According to r2SCAN+rVV10, LaPuO2Br2 (P4mm) has an E_hull of 4 meV/atom, a cohesive energy of the solid of 5.89 eV atom⁻¹, a crystal density of 7.69 g/cm3 and a formation energy per atom including spin-orbit coupling of -3.109 eV atom⁻¹.
At the r2SCAN meta-GGA level, AlGaN2(000-1) covered by MoIr shows an interface energy of 2.65 J/m^2.